Simulation summary

r2SCAN gives monoclinic Mo2CuSbO8 [C2/c, no. 15] an effective hole mass along a direction tilted 3° from the normal to the a–b plane of 6.1 m_0, a b-axis hole effective mass of 6.5 m_0 and a valence-band hole effective mass at an angle of 3° to a of 11 m_0. r²SCAN+rVV10 with HSE06 band edges gives MgI2 on BiOI (remark: this method failed a lab check: barrier for holes) a band offset VBM(bottom layer) − VBM(top layer) of -0.180 eV. r2SCAN predicts that orthorhombic MnMo2B2 [Immm, no. 71] has a density of states at the Fermi level of 0.46 per eV per atom. r2SCAN gives trigonal MgCa2S3 [P-3m1, no. 164] (calculated at 300 K) a phonon frequency below which 50% of the heat is carried for a grain size of 100 nm of 137 cm^-1 and a phonon frequency below which 90% of the heat is carried for a grain size of 100 nm of 244 cm^-1. r2SCAN gives K on GaSb(110) a γ_int of -0.63 J/m². r²SCAN+rVV10 predicts that La2Ge2Te [R-3m] has a shear elastic modulus of 25.1 GPa, a Young's modulus (Y) of 66.5 GPa, a negative ratio of transverse to axial strain of 0.33, a density ρ of 6.56 g/cc, a bulk modulus of elasticity of 63.4 GPa and a universal anisotropy index A^U of 3.5. r²SCAN with HSE06 band edges gives orthorhombic silver gallium disulfide [Pna21, no. 33] a p-type pinning level above the valence band edge of -0.06 eV and an EC − EF at the n-type dopability limit of 0.62 eV. r²SCAN+U gives tetragonal V2GaO4 [I41/amd, no. 141] a maximal altermagnetic spin-splitting energy of 0.31 eV and a mean altermagnetic spin-splitting energy ⟨ΔE⟩ of 0.065 eV. PBEsol predicts that rhombohedral Al4Ga3Sb7 [R3m, no. 160] has a lowest optical-branch frequency at the BZ center (negative for an imaginary mode) of 26.31 cm^-1, a directionally averaged lattice thermal conductivity κL at 300 K of 26.54 W m⁻¹ K⁻¹, an in-plane (⊥ c) lattice thermal conductivity at 300 K of 28.83 W m⁻¹ K⁻¹, a lattice thermal conductivity in the c direction at 300 K of 21.95 W m⁻¹ K⁻¹ and an orientation-averaged phonon thermal conductivity at 300 K for isotopically pure material of 27.04 W m⁻¹ K⁻¹. r2SCAN predicts that orthorhombic iridium(IV) fluoride [P212121, no. 19] has a bulk modulus B of 44 GPa. r²SCAN + spin-orbit coupling gives tetragonal Ga2SiSe [I-42d, no. 122] an undoped thermopower S at 600 K with relaxation time inversely proportional to the DOS of -779 uV/K and an undoped thermopower S at 900 K with relaxation time inversely proportional to the DOS of -520 uV/K. r2SCAN gives monoclinic GePbCSn [Cc, no. 9] (at 5 GPa) a lowest optical-branch frequency at the BZ center (negative for an imaginary mode) of 51.95 cm^-1. r2SCAN predicts that rhombohedral GaY3O6 [R-3, no. 148] has a formation energy per atom of -3.40 eV/atom. r²SCAN+U gives monoclinic PdFeCa2O6 [P21/c, no. 14] a shear elastic modulus of 59 GPa. r²SCAN+rVV10 gives monoclinic C11H15Cl2N2O3Re [P21, no. 4] a mean atomic volume of 10.3 Å³ per atom. HSE06 predicts that antisite oxygen on the nitrogen site in AlNO glass (atomic ratio Al:N:O = 42.9:14.3:42.9) (site-averaged) (remark: this method failed its lab check in oxides; a learned potential made the glass; only 1 of 6 sites gave a value) has an effective correlation energy U_eff at q = 0 of -0.33 eV. HSE06 gives Pt8B3C [P4/mmm] an electronic density of states near the Fermi level (within about 0.4 eV) of 0.249 states/eV per atom. r2SCAN gives tetragonal Ir5Ta4Sb5 [I-4, no. 82] an averaged LO-phonon energy ELO of 27 meV. r2SCAN predicts that HfSnO4 [Cmmm] (remark: without LO-TO splitting) has a maximum zone-center phonon frequency (no LO-TO splitting) of 778 cm^-1. PBEsol gives tetragonal indium monobismuthide [P4/nmm, no. 129] ([100]–[001] shear strain: +1.5%) a lowest optical-branch frequency at the BZ center (negative for an imaginary mode) of 39.97 cm^-1. r²SCAN + spin-orbit coupling predicts that electrons in GaAlSb2 [I-42d] (remark: The undoped crystal's own electrons and holes change the coefficient by 10 μV/K or more up to 10¹⁸ per cm³ at 900 K, and the second set's often at heavier doping and lower temperature too. Those values hang on the gap, and on giving electrons and holes the same relaxation time. r2SCAN usually makes a gap too narrow. HSE06 gives these bands a gap of 1.23 eV) has a peak τ-scaled power factor σS²/τ at 300 K of 23 ×10¹⁰ W/(m K² s), a peak τ-scaled power factor σS²/τ at 600 K of 70 ×10¹⁰ W/(m K² s) and a peak τ-scaled power factor σS²/τ at 900 K of 120 ×10¹⁰ W/(m K² s). r2SCAN gives n = 2 Ruddlesden-Popper Ta2LaNa2O7 a mean atomic volume of 13.5 Å³ per atom. r2SCAN gives orthorhombic ordered LaGe0.5Si1.5 [Pmm2, no. 25] a width of the energy range where the principal components of Re ε differ in sign of 0.00 eV and an average imaginary part of the interband relative permittivity (800–2500 nm) of 39. r²SCAN+rVV10 predicts that tetragonal RbCsGeCl4 [I4mm, no. 107] has a principal component of the electric field gradient at the cesium site of -0.21 ×10²¹ V/m², a Cs quadrupolar asymmetry parameter ηQ of 0.00, an unsigned quadrupole coupling constant (QCC) of Cs of 0.018 MHz, a highest NQR transition frequency for Cs of 0.004 MHz, a principal component of the electric field gradient at the rubidium site of -2.13 ×10²¹ V/m² and a Rb quadrupolar asymmetry parameter ηQ of 0.00. LDA gives WMo2O8 [P-3m1] an electronic density of states near the Fermi level (within about 0.4 eV) of 0.279 states/eV per atom. r2SCAN gives tetragonal SrLi2GeS4 [I-42m, no. 121] (calculated at 300 K) a median free path ℓ of the phonons that carry heat of 21 nm, a median vg of heat-carrying phonons of 2.6 km/s and a median phonon scattering time for heat-carrying modes of 8.0 ps. r2SCAN predicts that cubic Sr4NaB3N6 [Im-3m, no. 229] has a mean Na on-site force constant of 82 N/m, a mean Sr on-site force constant of 93 N/m, a mean B on-site force constant of 577 N/m and a mean N on-site force constant of 339 N/m. HSE06 gives tetragonal TaLi2NaO4 [I-42m, no. 121] a theoretical smallest direct gap of 7.26 eV, a theoretical Eg (with SOC) of 6.49 eV and a theoretical smallest direct gap including spin–orbit coupling (SOC) of 7.23 eV. SOGGA gives double perovskite WCoCa2O6 (alternating spin-up and spin-down (001) planes) a maximum spin magnetic moment on a single atom of 2.549 μ_B. SevenNet-l3i5 (machine-learned potential) gives cubic Mn3LiC [Pm-3m, no. 221] a longitudinal sound velocity vl (polycrystalline) of 7.184 km/s, a transverse acoustic velocity vT in polycrystalline form of 3.435 km/s and an elastic Debye temperature θD of 503.1 K. r2SCAN gives tetragonal SnAu2Sr3 [P4/mmm, no. 123] a ħω_p of 5.02 eV, a root-mean-square Fermi velocity of 7.38 ×10⁵ m/s, a product of electrical resistivity ρ and carrier mean free path λ of 15.3 ×10⁻¹⁶ Ω m², a minimum plasma frequency of 3.76 eV, a highest plasma frequency ωp in any direction of 5.54 eV and a ρλ along the most favorable axis of 12.3 ×10⁻¹⁶ Ω m². r²SCAN+rVV10 gives C18H14N2O4 [P-1] a principal component of the electric field gradient at the nitrogen site of -7.69 ×10²¹ V/m², a N quadrupolar asymmetry parameter ηQ of 0.23, an unsigned quadrupole coupling constant (QCC) of N of 3.80 MHz and a highest NQR transition frequency for N of 3.07 MHz.